Calculated properties

AgHf (100) surface (#129), terminated by a half-occupied layer of AgHf over AgHf; DFT-r2SCAN; directionally averaged tensile surface stress 2.3 N/m
petedunnite (CaO₆Si₂Zn) (#15), (221̄)-oriented surface; DFT-r2SCAN; surface energy per unit area 1.13 J/m²
Fe₃Si (#123); DFT (LDA); DOS near EF (about ±0.4 eV) 0.859 states/eV per atom; spin polarization near the Fermi level 15.12 %; maximum local spin moment 2.237 μ_B; vs experiment: Fe3Si (DO3, Fm-3m): ordered moment 2.2 μB (for Fe, Fe [B] site, 8 Fe neighbours)
CsHSe (110) surface (#11), d_slab = 10.8 Å; DFT-HSE06; CBM depth below vacuum 1.26 eV
PdPtSr₂ (#225); DFT-r2SCAN; volume-normalised absorption cross-section of a small spherical particle in water over 400–700 nm 26 μm²/μm³; volume-normalised absorption cross-section of a small spherical particle in water over 700–1350 nm 4.5 μm²/μm³
TaZr4TiN6 (P4mm); PET-OMat-S (machine-learned potential); lowest zone-center optical phonon frequency (negative if imaginary) 73.00 1/cm
NaBaTiBiO6 (F-43m); mBJ; electron band mass 0.33 m_0
O₁₁Sr₄Ti₄ (111) surface (#38), terminated by a half-occupied layer of Ti over O and, on the other side, terminated by a half-occupied layer of Ti over Sr₂O₅, 2 Ti and Sr₂O₅; DFT-r2SCAN; surface energy γ̄ (mean of top and bottom surfaces) 1.20 J/m²; half the trace of the mean surface stress tensor (tensile positive) -0.9 N/m
GaO₅SrW (#15); r2SCAN+U; largest spin magnetic moment in an atom-centered sphere 0.46 μ_B; energy difference E_non-AM − EAM between the most stable non-altermagnetic and altermagnetic orders -20 meV per magnetic atom
BaCdCl₆In₂ (#148); r2SCAN+rVV10; electron effective mass mn* (density of states) 1.8 m_0; electron effective density of states (Nc) at room temperature 6.3e+19 cm⁻³; energy difference between the first and second conduction bands 0.36 eV; effective mass of a hole (m*h) 1.6 m_0; mh* (DOS) 1.5 m_0; effective density of states at the valence band edge at room temperature 4.6e+19 cm⁻³
AgAu₁₂Pd₅ (#12); DFT-r2SCAN; DOS(EF) (with SOC) 0.31 per eV per atom
Au₄BiCd₂Sb₂Sn₃ (#121); MS1; atomic volume 24.6 Å^3/atom
Co₅CuPt (#107); DFT-PBEsol; lattice constant a 2.577 angstrom; length of lattice vector c 23.92 angstrom; density 11.57 g/cm^3; mean NN distance 2.453 angstrom; shortest center-to-vertex distance in the Pt coordination polyhedron 2.577 angstrom; first-shell Pt bond distance (max.) 2.647 angstrom
Ba₃SeTe₂ (#164); DFT-r2SCAN; lowest zone-center optical phonon frequency (negative if imaginary) 54.77 1/cm; lattice thermal conductivity at room temperature, averaged over x, y and z 4.488 W m-1 K-1; κL (⊥ c, 300 K) 4.305 W m-1 K-1; κL along the c axis at room temperature 4.854 W m-1 K-1; isotropic average of the lattice thermal conductivity tensor at room temperature in the absence of isotopic disorder 4.576 W m-1 K-1
La8PtCu2 (C2/m); DFT-r2SCAN; bare conduction-electron plasma energy Ep 2.47 eV; lowest of the three principal unscreened plasma energies 1.97 eV; lowest plasmon energy 10.69 eV; plasmonic quality factor −ε1/ε2 at 633 nm 0.49; total solar absorptance of an opaque surface 34 %; light transmittance τv of a 10 nm layer 23 %
Li₂O₆PuSc (#146); DFT-HSE06; calculated Eg 3.07 eV
glassy Zn₂₃.₅Si₉.₁Sn₈.₆O₅₈.₈; r2SCAN with HSE06's shift (remark: a learned potential made the glass); refractive index n at λ = 633 nm 1.886
Pd5Pt2Ga3 (C2/m); DFT-r2SCAN; stiffness matrix element C46 -5.4 GPa
γ′-O₅V₂, temperature: 900, bands: hse06, carriers: electrons, doping: 19; perturbation theory (r2SCAN); optical dielectric constant (AMSET input) 5.3
glassy germanium-sulfur (45 at.% Ge and 55 at.% S); r2SCAN+rVV10 (remark: a learned potential made the glass; its conductivities tend to be high); Cahill-Watson-Pohl minimum thermal conductivity at room temperature 0.45 W m-1 K-1; Cahill–Pohl κ_min in the high-temperature limit 0.46 W m-1 K-1; vL 3.27 km/s; transverse sound velocity 1.85 km/s
C₈N₈Ni₂W (#140), neutral Ni vacancy (V_Ni), Ni-rich limit; DFT-r2SCAN; defect formation energy (no ionic relaxation) 5.70 eV; change in total magnetic moment 2 μ_B
AgGaSe₃Zn (#8), free carriers (electrons); HSE06 + spin-orbit coupling; maximum S²σ/τ at room temperature 1.4 ×10¹⁰ W/(m K² s); maximum S²σ/τ at 600 K 3.8 ×10¹⁰ W/(m K² s); maximum S²σ/τ at 900 K 6.9 ×10¹⁰ W/(m K² s)
Cu₄S₄Zr (#121); DFT-r2SCAN (remark: without LO-TO splitting); highest optical phonon frequency at Γ 426 1/cm
CaGa₂P₂ (202̄1) surface (#194); r2SCAN+rVV10 (remark: may be polar); surface energy per unit area 1.09 J/m²
Ba5V1.25Co3.75O14 (C2/m), random alloy; r2SCAN+U (remark: The cell didn't keep the structure that is given, since the atoms of one kind of site moved 0.35 Å together, so its values are those of a distorted form); average length of the vanadium–oxygen bonds in this structure 1.86 angstrom; average length of the cobalt–oxygen bonds in this structure 1.91 angstrom
B₄Co₁₁Tm₃ (#191); DFT-r2SCAN; distance to the convex hull 29 meV per atom; density 9.59 g/cm^3; net magnetic moment excluding 4f moments 10.47 μB per formula unit
B₂K₂S₇ (#15); DFT-r2SCAN; B0 20 GPa
Cs2SiO2(OH)2 (P-1); DFT-r2SCAN; Cs 5p PDOS per atom integrated over occupied states 5.9; DOS-weighted average of E − E_VBM over occupied Cs 5p states -7.00 eV; H 1s PDOS per atom integrated over occupied states 0.3; DOS-weighted average of E − E_VBM over occupied H 1s states -6.32 eV; Si 3p PDOS per atom integrated over occupied states 1.0; DOS-weighted average of E − E_VBM over occupied Si 3p states -3.69 eV
Cr₃N (#20); DFT-r2SCAN; N_3d(EF) of Cr in states/(eV·Cr atom) 0.45; N_2p(EF) of N in states/(eV·N atom) 0.046
PtRh₃W (#2); DFT-r2SCAN; mean Bader atomic volume of tungsten 13.1 Å3; mean Bader atomic volume of rhodium 14.2 Å3; mean Bader atomic volume of platinum 16.2 Å3
B₂Ir₃ (331) surface (#43); DFT-r2SCAN; surface energy per unit area 2.25 J/m²
Ca₄Cl₆O (#186); DFT-r2SCAN; stiffness matrix element C11 70.7 GPa; stiffness matrix element C12 35.5 GPa; stiffness matrix element C13 28.1 GPa; stiffness matrix element C33 78.0 GPa; stiffness matrix element C44 17.1 GPa